formula	symmetry	method	remark	total magnetic moment [μB/formula unit]
CoGa3(BO3)4	R-3, no. 148	DFT-r2SCAN	-	0.00
scandium chromium oxide (Sc3CrO6)	R-3, no. 148	PBE+U	-	3.0
NaCaMgAlSi4O12	C2, no. 5	r2SCAN+rVV10	-	0.00
Ag5Sb	Pmmn	DFT-r2SCAN	-	0.00
ilmenite-type MnGeO3	R-3	PBEsol+U	-	0.00
LaCu2BS4	Ama2, no. 40	DFT-r2SCAN	-	0.00
tungsten titanium vanadium oxide (WTi2VO8)	Cmm2, no. 35	DFT-PBEsol	another spin order may be lower	2.39
intermetallic MnWPt10	C2/m, no. 12	vdW-DF-cx	not the ground state	4.49
Re2SSeTe2	R3m, no. 160	HISS	another spin order may be lower	2.04
YScGe	I4/mmm	DFT-r2SCAN	-	0.86
vanadium chloride (VCl3)	R-3, no. 148	PBE0	-	2.0
In2BrCl2	P4/mmm, no. 123	r2SCAN+rVV10	-	0.00
Ti2GeWN6	Pc, no. 7	DFT-r2SCAN	-	0.00
Mg2RhIrO6	R3	DFT-r2SCAN	-	2.0
Ge2Te3	P-31m	DFT-r2SCAN	-	0.00
strontium rhodium vanadium oxide (SrRhV2O8)	P-3m1, no. 164	DFT-r2SCAN	-	1.00
Ca7Ce8Re8GaH48	Imm2, no. 44	r2SCAN+U	the magnetic order is undecided	7.00
CaTbAl4	P-3m1	BEEF-vdW	4f moments left out	0.00
intermetallic IrAu5	C2/m, no. 12	DFT-HSE06	another spin order may be lower	0.82
FeCu2Pt2Pd4	Imm2	DFT-PBEsol	another spin order may be lower	4.37
scandium indium telluride (ScInTe3)	Cmc2_1, no. 36	HSE06+D3	-	0.00
intermetallic Rh4In3Al	P2/m, no. 10	DFT-r2SCAN	-	0.00
Sc2Ru	I4/mmm	DFT-PBEsol	-	0.00
lutetium tin oxide (Lu3SnO)	Pm-3m, no. 221	DFT-r2SCAN	the magnetic order is undecided	0.44